According to GGA-PBE, Al3ScN4 in Pm has a conventional cell volume of 92.38 Å³ and a number of atoms in the cell of 8. At the r²SCAN level, CsCl-type SrO shows a unit cell volume (2 atoms) of 29.88 Å³ and a volume per atom of 14.94 Å³. According to r2SCAN+rVV10, NOF3 in P6_3mc has a unit-cell volume of 133.0 Å³ and a number of atoms in the cell of 10. According to r²SCAN, Mg6Sb3As in R-3m has a volume of the unit cell (hexagonal axes) of 823.3 Å³ and a number of formula units Z of 3. According to r2SCANh, GaNaH4 in P2_1/c has a volume of the conventional unit cell of 121.0 Å³ and a number of atoms in the cell of 12. At the r²SCAN level, GaIrHfMg in F-43m shows a volume of the conventional unit cell of 258.6 Å³ and a number of formula units Z of 4. At the PET-OMat-S (machine-learned potential) level, SnHfSe4 in I4_1/a shows a unit cell volume of 600.4 Å³ and a number of atoms in the cell of 24. At the MACE-MPA-0 (machine-learned potential) level, Cu3InO2 in Pmma shows a cell volume of 186.0 Å³, a number of formula units Z of 2 and a volume per atom of 15.50 Å³. At the GGA-PBEsol level, RhRu2TcB4 in P-6m2 shows a volume of the conventional unit cell (8 atoms) of 80.40 Å³. According to LDA, ZnMgSe2 in P3m1 has a volume of the unit cell (4 atoms) of 96.15 Å³. According to r2SCAN+rVV10, LiKTe in P6_3/mmc has a cell volume of 183.1 Å³ and a number of formula units Z of 2. According to GGA-PBEsol, MoWCo3Pt4 in Cm has a volume of the conventional unit cell (18 atoms) of 242.7 Å³ and a volume per atom of 13.48 Å³. At the GFN1-xTB (tight binding) level, Mo2SSe3 in P3m1 (remark: doubtful: it relaxed to a cell whose proportions differ from the given one's by over 8%) shows a cell volume (6 atoms) of 117.6 Å³ and a volume per atom of 19.60 Å³. At the EAM (force field) level, Ti3Fe5 in Im-3m shows a unit cell volume of 213.3 Å³, a number of formula units Z of 2 and a volume per atom of 13.33 Å³. According to rSCAN, Cu2Ti in P6/mmm has a unit-cell volume (3 atoms) of 38.95 Å³. At the GGA-PBE level, GaNiPdCu in F-43m shows a unit-cell volume of 209.6 Å³ and a number of atoms in the cell of 16. At the PBEsol+D3 level, MgZn3Se3Te in Cm shows a unit-cell volume of 394.1 Å³ and a number of formula units Z of 2. At the rSCAN level, CsS in P-6m2 shows a volume of the conventional unit cell of 158.0 Å³ and a number of atoms in the cell of 4. At the r2SCAN+rVV10 level, Lu2CI2 in P-3m1 shows a cell volume V (5 atoms) of 126.1 Å³. At the LDA level, NiAs-type CrSb in P63/mmc shows a conventional cell volume of 76.01 Å³, a number of atoms in the cell of 4 and a volume per atom of 19.00 Å³. According to GGA-PBE, NbHfGe2O8 in I-4 has a volume of the unit cell (24 atoms) of 251.3 Å³. According to r²SCAN, CoFe6Ge in R-3m has a cell volume (hexagonal axes) of 283.2 Å³ and a number of atoms in the cell of 24. At the rSCAN level, SrAs2Se2S2 in P1 shows a cell volume V (7 atoms) of 197.5 Å³ and a volume per atom of 28.21 Å³. At the PET-MAD-S 1.6 (machine-learned potential) level, IrRhO4 in Cmmm shows a cell volume V of 126.3 Å³ and a number of atoms in the cell of 12. At the PET-OMat-S (machine-learned potential) level, In4MnMgS8 in R3m shows a volume of the conventional unit cell (hexagonal axes, 42 atoms) of 960.7 Å³. At the SevenNet-l3i5 (machine-learned potential) level, Pt2Mn in Pnma shows a conventional cell volume of 181.6 Å³, a number of atoms in the cell of 12 and a volume per atom of 15.13 Å³. At the GGA-PBE level, ZnCu2B2S5 in C222_1 shows a conventional cell volume of 614.4 Å³ and a number of formula units Z of 4. At the r²SCAN level, TiSc5N6 in C2/m shows a unit cell volume of 263.3 Å³ and a number of atoms in the cell of 24. At the r²SCAN level, Cu2SnS3 in Cc shows a volume of the conventional unit cell (24 atoms) of 479.5 Å³ and a volume per atom of 19.98 Å³. At the GFN1-xTB (tight binding) level, Sn3Si5 in R3m shows a unit cell volume (hexagonal axes) of 617.4 Å³ and a number of formula units Z of 3. At the r2SCAN+rVV10 level, C12H12NaO12Y in C222_1 shows a unit cell volume of 1520 Å³ and a number of atoms in the cell of 152. According to mBEEF, ZnIn in C2/m has a volume of the conventional unit cell of 81.52 Å³ and a number of formula units Z of 2.